| compound | space group | theory | result |
|---|---|---|---|
| Na3LaMn3O3(AsO4)3 | P63/m | r²SCAN+U | principal component of the electric field gradient at the sodium site -1.46 ×10²¹ V/m²; ηQ(Na) 0.87; unsigned quadrupole coupling constant (QCC) of Na 3.68 MHz; highest Na NQR frequency 2.06 MHz; principal component of the electric field gradient at the lanthanum site 13.0 ×10²¹ V/m²; ηQ(La) 0.00 |
| FeCo | Imma | r2SCAN | principal component of the electric field gradient at the iron site 1.37 ×10²¹ V/m²; ηQ(Fe) 0.43; principal component of the electric field gradient at the cobalt site 0.93 ×10²¹ V/m²; ηQ(Co) 0.93; unsigned quadrupole coupling constant (QCC) of Co 9.40 MHz; highest Co NQR frequency 1.83 MHz |
| Ta3Pt2N | P4132 | r2SCAN | principal component of the electric field gradient at the tantalum site 14.7 ×10²¹ V/m²; ηQ(Ta) 0.44; unsigned quadrupole coupling constant (QCC) of Ta 1130 MHz; highest Ta NQR frequency 237 MHz; principal component of the electric field gradient at the nitrogen site 0.88 ×10²¹ V/m²; ηQ(N) 0.00 |
| K3SmAs2S8 | C2/c | r²SCAN+rVV10 | principal component of the electric field gradient at the arsenic site -4.19 ×10²¹ V/m²; ηQ(As) 0.17; unsigned quadrupole coupling constant (QCC) of As 31.5 MHz; highest As NQR frequency 15.8 MHz |
| Ba2GaSbAs | P21/m | r²SCAN+rVV10 | principal component of the electric field gradient at the gallium site -6.29 ×10²¹ V/m²; ηQ(Ga) 0.19; unsigned quadrupole coupling constant (QCC) of Ga 26.0 MHz; highest Ga NQR frequency 13.1 MHz; principal component of the electric field gradient at the antimony site -19.5 ×10²¹ V/m²; ηQ(Sb) 0.95 |
| Sc3Ru2Cd | P4/mmm | r2SCAN | principal component of the electric field gradient at the ruthenium site 3.52 ×10²¹ V/m²; ηQ(Ru) 0.00; unsigned quadrupole coupling constant (QCC) of Ru 39.1 MHz; highest Ru NQR frequency 11.7 MHz; principal component of the electric field gradient at the cadmium site -3.59 ×10²¹ V/m²; ηQ(Cd) 0.00 |
| NaPaGeO5 | C2/c | r2SCAN | principal component of the electric field gradient at the sodium site 1.43 ×10²¹ V/m²; ηQ(Na) 0.89; unsigned quadrupole coupling constant (QCC) of Na 3.60 MHz; highest Na NQR frequency 2.02 MHz; principal component of the electric field gradient at the protactinium site -15.6 ×10²¹ V/m²; ηQ(Pa) 0.41 |
| NiPd2Pt | P4/mmm | r2SCAN | principal component of the electric field gradient at the nickel site -3.69 ×10²¹ V/m²; ηQ(Ni) 0.00; unsigned quadrupole coupling constant (QCC) of Ni 14.4 MHz; highest Ni NQR frequency 7.22 MHz; principal component of the electric field gradient at the palladium site 1.31 ×10²¹ V/m² |
| ScZr2Sn | P4/mmm | r2SCAN | principal component of the electric field gradient at the scandium site -3.26 ×10²¹ V/m²; ηQ(Sc) 0.00; unsigned quadrupole coupling constant (QCC) of Sc 17.3 MHz; highest Sc NQR frequency 3.71 MHz; principal component of the electric field gradient at the zirconium site -4.62 ×10²¹ V/m²; ηQ(Zr) 0.50 |
| Zr3NiIr2Zn2Al | Amm2 | r2SCAN | principal component of the electric field gradient at the nickel site 2.61 ×10²¹ V/m²; ηQ(Ni) 0.70; unsigned quadrupole coupling constant (QCC) of Ni 10.2 MHz; highest Ni NQR frequency 5.51 MHz; principal component of the electric field gradient at the zinc site 1.66 ×10²¹ V/m²; ηQ(Zn) 0.41 |
| ZrMn6Sn4Ge2 | P6/mmm | r2SCAN | principal component of the electric field gradient at the zirconium site -1.81 ×10²¹ V/m²; ηQ(Zr) 0.00; unsigned quadrupole coupling constant (QCC) of Zr 7.70 MHz; highest Zr NQR frequency 2.31 MHz; principal component of the electric field gradient at the manganese site -4.28 ×10²¹ V/m²; ηQ(Mn) 0.76 |
| Mn2NbTe3 | P21/m | r²SCAN+rVV10 | principal component of the electric field gradient at the niobium site 4.08 ×10²¹ V/m²; ηQ(Nb) 0.28; unsigned quadrupole coupling constant (QCC) of Nb 31.5 MHz; highest Nb NQR frequency 5.22 MHz |
| CsYTe3O8 | R-3 | r2SCAN | principal component of the electric field gradient at the cesium site -8.75 ×10²¹ V/m²; ηQ(Cs) 0.00; unsigned quadrupole coupling constant (QCC) of Cs 0.725 MHz; highest Cs NQR frequency 0.155 MHz; principal component of the electric field gradient at the tellurium site -50.8 ×10²¹ V/m²; ηQ(Te) 0.66 |
| Sc3NiRu2Ga3 | P-62m | r2SCAN | principal component of the electric field gradient at the gallium site 3.22 ×10²¹ V/m²; ηQ(Ga) 0.01; unsigned quadrupole coupling constant (QCC) of Ga 13.3 MHz; highest Ga NQR frequency 6.66 MHz |
| Mg2Au8Al | Immm | r2SCAN | principal component of the electric field gradient at the magnesium site -1.34 ×10²¹ V/m²; ηQ(Mg) 0.13; unsigned quadrupole coupling constant (QCC) of Mg 6.45 MHz; highest Mg NQR frequency 1.93 MHz; principal component of the electric field gradient at the aluminum site 3.01 ×10²¹ V/m²; ηQ(Al) 0.22 |
| C18H8F2S2 | P21/c | r²SCAN+rVV10 | principal component of the electric field gradient at the sulfur site -19.4 ×10²¹ V/m²; ηQ(S) 0.99; unsigned quadrupole coupling constant (QCC) of S 32.6 MHz; highest S NQR frequency 18.7 MHz; principal component of the electric field gradient at the fluorine site 27.6 ×10²¹ V/m²; ηQ(F) 0.15 |
| Ba2SrMgO | P4/mmm | r²SCAN+rVV10 | principal component of the electric field gradient at the barium site -10.5 ×10²¹ V/m²; ηQ(Ba) 0.27; unsigned quadrupole coupling constant (QCC) of Ba 59.7 MHz; highest Ba NQR frequency 30.2 MHz; principal component of the electric field gradient at the strontium site -13.6 ×10²¹ V/m²; ηQ(Sr) 0.00 |
| FrYZnPo3 | Cmcm | r²SCAN+rVV10 | principal component of the electric field gradient at the francium site 9.22 ×10²¹ V/m²; ηQ(Fr) 0.48; principal component of the electric field gradient at the yttrium site 2.63 ×10²¹ V/m²; ηQ(Y) 0.38; principal component of the electric field gradient at the zinc site -2.27 ×10²¹ V/m²; ηQ(Zn) 0.66 |
| NiScTeO6 | P42nm | r²SCAN+U | principal component of the electric field gradient at the nickel site -8.90 ×10²¹ V/m²; ηQ(Ni) 0.84; unsigned quadrupole coupling constant (QCC) of Ni 34.9 MHz; highest Ni NQR frequency 19.4 MHz; principal component of the electric field gradient at the scandium site -2.97 ×10²¹ V/m²; ηQ(Sc) 0.19 |
| Rb2K2P3 | Cmcm | r²SCAN+rVV10 | principal component of the electric field gradient at the rubidium site -2.43 ×10²¹ V/m²; ηQ(Rb) 0.06; unsigned quadrupole coupling constant (QCC) of Rb 7.85 MHz; highest Rb NQR frequency 3.93 MHz |
| lanthanum yttrium sulfide | Pnma | r²SCAN+rVV10 | principal component of the electric field gradient at the lanthanum site -11.5 ×10²¹ V/m²; ηQ(La) 0.56; unsigned quadrupole coupling constant (QCC) of La 57.4 MHz; highest La NQR frequency 11.9 MHz; principal component of the electric field gradient at the yttrium site -2.48 ×10²¹ V/m²; ηQ(Y) 0.75 |
| Fr5AgPoO2 | P4/mmm | r²SCAN+rVV10 | principal component of the electric field gradient at the silver site -27.5 ×10²¹ V/m²; ηQ(Ag) 0.00; principal component of the electric field gradient at the polonium site 2.21 ×10²¹ V/m²; ηQ(Po) 0.00; principal component of the electric field gradient at the oxygen site 8.93 ×10²¹ V/m²; ηQ(O) 0.00 |
| La3NiPt2 | Pnma | r2SCAN | principal component of the electric field gradient at the nickel site 4.50 ×10²¹ V/m²; ηQ(Ni) 0.19; unsigned quadrupole coupling constant (QCC) of Ni 17.6 MHz; highest Ni NQR frequency 8.86 MHz |
| Cs2Rb3KF6 | C2/m | r2SCAN | principal component of the electric field gradient at the cesium site 2.32 ×10²¹ V/m²; ηQ(Cs) 0.90; unsigned quadrupole coupling constant (QCC) of Cs 0.192 MHz; highest Cs NQR frequency 0.038 MHz; principal component of the electric field gradient at the potassium site 0.82 ×10²¹ V/m²; ηQ(K) 0.49 |
| La8RhPt5 | I-4 | r2SCAN | principal component of the electric field gradient at the rhodium site -16.0 ×10²¹ V/m²; ηQ(Rh) 0.00 |
| Y2FeB6 | Pbam | r2SCAN | principal component of the electric field gradient at the iron site 5.61 ×10²¹ V/m²; ηQ(Fe) 0.66 |
| Ba2Eu2Sb2O | I4/mmm | r²SCAN+rVV10 | principal component of the electric field gradient at the barium site 0.68 ×10²¹ V/m²; ηQ(Ba) 0.00; unsigned quadrupole coupling constant (QCC) of Ba 3.86 MHz; highest Ba NQR frequency 1.93 MHz; principal component of the electric field gradient at the europium site -19.3 ×10²¹ V/m²; ηQ(Eu) 0.06 |
| CuNiMnO4 | Imma | r²SCAN+U | principal component of the electric field gradient at the copper site -22.3 ×10²¹ V/m²; ηQ(Cu) 0.12; unsigned quadrupole coupling constant (QCC) of Cu 119 MHz; highest Cu NQR frequency 59.4 MHz; principal component of the electric field gradient at the nickel site 2.72 ×10²¹ V/m²; ηQ(Ni) 0.30 |
| Zr4Sn | Imma | r2SCAN | principal component of the electric field gradient at the tin site -3.16 ×10²¹ V/m²; ηQ(Sn) 0.83 |
| TlMgAlCl6 | P312 | r²SCAN+rVV10 | principal component of the electric field gradient at the aluminum site -0.059 ×10²¹ V/m²; ηQ(Al) 0.00; unsigned quadrupole coupling constant (QCC) of Al 0.210 MHz; highest Al NQR frequency 0.063 MHz; principal component of the electric field gradient at the chlorine site 9.32 ×10²¹ V/m²; ηQ(Cl) 0.88 |
| Na6Ca3P4S16 | R3m | r2SCAN | principal component of the electric field gradient at the sodium site -0.77 ×10²¹ V/m²; ηQ(Na) 0.73; unsigned quadrupole coupling constant (QCC) of Na 1.92 MHz; highest Na NQR frequency 1.04 MHz; principal component of the electric field gradient at the calcium site -2.83 ×10²¹ V/m²; ηQ(Ca) 0.83 |
| HfZrNiP | P21/m | r2SCAN | principal component of the electric field gradient at the hafnium site -8.37 ×10²¹ V/m²; ηQ(Hf) 0.34; unsigned quadrupole coupling constant (QCC) of Hf 682 MHz; highest Hf NQR frequency 144 MHz; principal component of the electric field gradient at the zirconium site -2.65 ×10²¹ V/m²; ηQ(Zr) 0.28 |